DFT results

Q: What does DFT-PBEsol give for a neutral Au vacancy in AuAl (space group P4/nmm) (32-atom cell, Al-rich)?
A: The energy of formation is 0.5 eV.